LiMgAsO4 (I-4); TM; conventional cell volume: 180.7 Å³; number of atoms in the cell: 14
Sr₄Al₂TaNbO₁₂ (#139); r²SCAN+rVV10; conventional cell volume (40 atoms): 477.8 Å³; volume per atom: 11.95 Å³
SrPb₂As₂ (#166); r²SCAN+rVV10; conventional cell volume (hexagonal axes, 15 atoms): 449.5 Å³
Cd₄ZnO₅ (#160); r2SCAN meta-GGA; conventional cell volume (hexagonal axes, 30 atoms): 460.2 Å³